| Crystal | Space group | Theory | Heat of formation [eV per atom] |
|---|---|---|---|
| LiNiPdF6 | P42nm | r2SCAN+U | -2.14 |
| PuPbK2Se4 | P2/m, monoclinic | r2SCAN+rVV10 | -1.38 |